Compound, Symmetry, System, Functional, Remark, Result
SnGeO4, Pmmm, "+4.5% uniaxial strain along [100], other dimensions held", HSE06, -, lowest zone-center optical phonon frequency (negative if imaginary) 93.36 1/cm
SnO2(101) [P4_2/mnm] grown on BaSb2O6(11-20) [P-31m], -, -, r²SCAN+rVV10, -, ideal work of separation 1.38 J m-2; minimum interfacial distance 2.04 Å; interfacial dipole energy 1.30 eV
ZrGe (zirconium monogermanide), P6_3/mmc, initial structure: wurtzite, PBEsol, -, electronic DOS in a window of about ±0.2 eV centered on the Fermi energy 0.186 states/eV per atom; energy per atom referenced to the Pnma structure 555.6 meV atom⁻¹
ordered MoS0.5Se0.75Te0.75, P1, "neutral Vac_Mo center (next to 2 S, 1 Se and 3 Te), relative to the pure elements, supercell of 24 atoms", HSE06, doubtful: it includes the strain energy of another functional's geometry, formation enthalpy 4.5 eV
MgPt5P (001) surface, P4/mmm, -, r2SCAN, -, specific surface energy 1.4 J m-2
La3CuCo2O9, P-3c1, -, r²SCAN+U, -, shear modulus μ 67.4 GPa; Young's modulus of elasticity 179 GPa; Poisson's ratio (μ) 0.33; calculated density 7.12 g cm⁻³; bulk modulus 171 GPa; universal anisotropy index A^U 0.37
Y3Ga2Al7, Cmmm, -, r2SCAN, -, C11 156 GPa; C12 50.3 GPa; C13 43.5 GPa; C22 136 GPa; C23 57.4 GPa; C33 127 GPa
Rh5Zn, P4/mmm, -, PBEsol, -, calculated bandgap energy 0.0 eV
RbCuBr3, I4/mmm, -, r²SCAN+rVV10, without LO-TO splitting, maximum zone-center phonon frequency (no LO-TO splitting) 269 1/cm
ordered Ba1.5Sr0.5GeO4, P-3m1, conduction electrons, HSE06 + SOC, -, thermoelectric power at 900 K and a carrier density of 1e+18 cm⁻³ -516 uV/K; thermoelectric power at 900 K and a carrier density of 1e+19 cm⁻³ -320 uV/K; thermoelectric power at 900 K and a carrier density of 1e+20 cm⁻³ -142 uV/K
sphalerite-type cadmium(II) telluride (211) surface, -, -, r²SCAN+rVV10, -, specific surface energy 0.5 J m-2
Ga6GeAs4Se5, C2, -, r²SCAN+rVV10, -, calculated bandgap energy 1.0 eV
LaNiZn4, P-6m2, -, r2SCAN, -, mean atomic volume 17 Å3/atom
CaZn3Al2, P6/mmm, -, r2SCAN, -, bare conduction-electron plasma energy E_p 5.49 eV; minimum unscreened plasma energy over polarizations 5.28 eV; lowest plasmon energy 12.43 eV; plasmonic figure of merit −ε′/ε″ at 633 nm 0.25; solar-weighted absorptance of an optically thick sample 31 %; T_vis of a 10 nm film 13 %
Ni12GeB5, Immm, -, r2SCAN, -, "absorption cross section per particle volume (C_abs/V) for a small sphere immersed in water, 400 to 700 nm 19 μm²/μm³; absorption cross section per particle volume (C_abs/V) for a small sphere immersed in water, 700 to 1350 nm 4.6 μm²/μm³"
BaSF, C2/m, holes, r²SCAN + SOC, -, thermoelectric power at 300 K and a carrier density of 1e+18 cm⁻³ 743 uV/K; thermoelectric power at 300 K and a carrier density of 1e+19 cm⁻³ 544 uV/K; thermoelectric power at 300 K and a carrier density of 1e+20 cm⁻³ 346 uV/K; thermoelectric power at 300 K and a carrier density of 1e+21 cm⁻³ 144 uV/K
PtAgBi6, R-3, -, r²SCAN+rVV10, -, platinum 5d density of states at the Fermi energy per eV per platinum atom 0.16; silver 4d density of states at the Fermi energy per eV per silver atom 0.047; bismuth 6s density of states at the Fermi energy per eV per bismuth atom 0.028; bismuth 6p density of states at the Fermi energy per eV per bismuth atom 0.48
Tl3SiTe3, P-1, -, r²SCAN+rVV10, -, ΔE_f -0.3 eV/atom
Au3Al, Immm, -, r2SCAN, -, distance between the nearest gold and aluminum atoms 2.63 Å
ordered Sr2.5Ca0.5Sb2, C2/m, -, r²SCAN+rVV10, -, energy above hull (E_hull) 94 meV atom⁻¹; crystal binding energy relative to isolated atoms 3.47 eV/atom; calculated density 4.24 g cm⁻³; energy of formation including the spin-orbit interaction -1.160 eV/atom
Ca5TaN5, Pbcm, at 600 K, r2SCAN, -, frequency at 50% cumulative lattice thermal conductivity 65 1/cm; frequency at 90% cumulative lattice thermal conductivity 203 1/cm
Y3Si on amorphous HfO2, -, -, r²SCAN with HSE06 band edges, a learned potential made the glass; doubtful, Schottky barrier height for holes 4.579 eV
ThP(100) [Fm-3m] grown on TaP(001) [I4_1md], -, -, r²SCAN+rVV10, -, minimum interfacial distance 2.48 Å; contact potential difference Φ(ThP) − Φ(TaP) -1.70 eV
AgNi2Te3, P-3m1, -, r2SCAN, -, imaginary dielectric function ε_2 (interband only) at 3 eV 8.3; imaginary dielectric function ε_2 (interband only) at 5 eV 6.9